compound, method, remark, static dielectric constant
amorphous 95Ga2O3–5In2O3 (mol%), r2SCAN, a learned potential made the glass, 11.208
amorphous 70.1ZrO2–29.9La2O3 (mol%), r2SCAN, a learned potential made the glass, 24.792
amorphous In59Hf30Sn11 oxide, r2SCAN, a learned potential made the glass, 17.259
amorphous 69.5In2O3–30.5SnO2 (mol%), r2SCAN, a learned potential made the glass, 15.494